DFT results

Ba2SiO4 (P21/m); LAK; volume of the conventional unit cell 255.1 Å³; number of atoms in the cell 14
Au3 Cu1 S2 (R$\bar{3}$m); r2SCAN+rVV10; volume of the conventional unit cell (hexagonal axes) 412.7 Å³; number of atoms in the cell 18
SrGeO$_3$ (strontium metagermanate) (Pm$\bar{3}$m); r2SCAN; volume of the conventional unit cell 55.28 Å³; number of formula units Z 1
Mg1 Se2 Sn1 (P6$_3$mc); LDA; volume of the conventional unit cell 213.9 Å³; number of formula units Z 2
Br1 Fe1 I5 Th1 (Cc); r2SCAN+U; volume of the conventional unit cell 1354 Å³; number of atoms in the cell 32; volume per atom 42.32 Å³
Ba8Mn2O9 (P-3m1); r2SCAN; volume of the conventional unit cell (Z = 1) 402.2 Å³
CuSiF$_6$·4H$_2$O (P2$_1$/c); r2SCAN+rVV10; volume of the conventional unit cell 335.6 Å³; number of atoms in the cell 40; volume per atom 8.390 Å³
Mg3CuSi2 (Pnma); r2SCAN; volume of the conventional unit cell (24 atoms) 436.8 Å³
Cd3 S2 Se1 (P3m1); PET-OMat-S (machine-learned potential); volume of the conventional unit cell 164.2 Å³; number of formula units Z 1
Ag5 Co1 (Cmmm); vdW-DF2 (remark: not the ground state); volume of the conventional unit cell (Z = 2) 227.2 Å³
Ca1 Na5 P4 Ta1 (Cc); r2SCAN; volume of the conventional unit cell (44 atoms) 1057 Å³
MgHfSb (Fmmm); PBEsol; volume of the conventional unit cell 538.9 Å³; number of formula units Z 8; volume per atom 22.46 Å³